According to r2SCAN meta-GGA, Hf5ZrN5 (space group C2/m) has a Wulff shape elongation of 1.01, a flatness of the equilibrium crystal shape of 1.02, a fractional area of the dominant set of symmetry-equivalent faces on the Wulff polyhedron of 32 %, a weighted surface energy of the Wulff shape of 1.74 J m-2, a formation energy ΔEf for a 5 nm crystallite of -1.546 eV per atom and an equilibrium morphology sphericity of 0.83.
At the r2SCAN+D4 level, mitrofanovite Pt3Te4 (space group R-3m) shows a Wulff shape elongation of 1, a flatness of the equilibrium crystal shape of 2.97, a fractional area of the dominant set of symmetry-equivalent faces on the Wulff polyhedron of 52 %, a weighted surface energy of the Wulff shape of 0.55 J m-2, a formation energy ΔEf for a 5 nm crystallite of -0.287 eV per atom and an equilibrium morphology sphericity of 0.77.
At the r2SCAN meta-GGA level, Hf5In2B8 (space group P-6m2) shows a Wulff shape elongation of 1, a fractional area of the dominant set of symmetry-equivalent faces on the Wulff polyhedron of 79 % and a weighted surface energy of the Wulff shape of 0.79 J m-2.
At the r2SCAN+rVV10 level, YPd4Al8 (space group I4/mmm) shows a Wulff shape elongation of 1, a flatness of the equilibrium crystal shape of 1.03, a fractional area of the dominant set of symmetry-equivalent faces on the Wulff polyhedron of 25 %, a weighted surface energy of the Wulff shape of 1.73 J m-2, a formation energy ΔEf for a 5 nm crystallite of -0.532 eV per atom and an equilibrium morphology sphericity of 0.97.
According to r2SCAN+rVV10, cubic Y2O3 has a Wulff shape elongation of 1, a flatness of the equilibrium crystal shape of 1, a weighted surface energy of the Wulff shape of 1.23 J m-2 and a formation energy ΔEf for a 5 nm crystallite of -3.760 eV per atom. In experiments on Y2O3 (Ia-3), the mean surface energy is 1.66 J/m² (cubic, surface enthalpy).
At the r2SCAN meta-GGA level, Rb2C2O4 (space group Pbam) shows a Wulff shape elongation of 1.052, a flatness of the equilibrium crystal shape of 1.6, a fractional area of the dominant set of symmetry-equivalent faces on the Wulff polyhedron of 47 %, a weighted surface energy of the Wulff shape of 0.25 J m-2, a formation energy ΔEf for a 5 nm crystallite of -1.630 eV per atom and an equilibrium morphology sphericity of 0.87.
At the r2SCAN+rVV10 level, NiPd2Te2 (space group Ibam) shows a Wulff shape elongation of 1.09, a flatness of the equilibrium crystal shape of 1.83, a fractional area of the dominant set of symmetry-equivalent faces on the Wulff polyhedron of 43 %, a weighted surface energy of the Wulff shape of 0.682 J m-2, a formation energy ΔEf for a 5 nm crystallite of -0.203 eV per atom and an equilibrium morphology sphericity of 0.86.
According to r2SCAN+rVV10, B2 LaIn has a Wulff shape elongation of 1, a flatness of the equilibrium crystal shape of 1, a fractional area of the dominant set of symmetry-equivalent faces on the Wulff polyhedron of 50 %, a weighted surface energy of the Wulff shape of 1.012 J m-2, a formation energy ΔEf for a 5 nm crystallite of -0.403 eV per atom and an equilibrium morphology sphericity of 0.96.
According to r2SCAN meta-GGA, RbHf2Zr2N5 (space group P63/mmc) has a Wulff shape elongation of 1, a fractional area of the dominant set of symmetry-equivalent faces on the Wulff polyhedron of 74 % and a weighted surface energy of the Wulff shape of 0.83 J m-2.
At the r2SCAN meta-GGA level, TaMn2Al5 (space group I4/mmm) shows a Wulff shape elongation of 1.02, a flatness of the equilibrium crystal shape of 1, a fractional area of the dominant set of symmetry-equivalent faces on the Wulff polyhedron of 84 %, a weighted surface energy of the Wulff shape of 1.49 J m-2, a formation energy ΔEf for a 5 nm crystallite of -0.129 eV per atom and an equilibrium morphology sphericity of 0.90.